Formula, Symmetry, Method, Net magnetic moment [μB/formula unit]
BaTeO₃, "P1̄, No. 2", r2SCAN, 0.00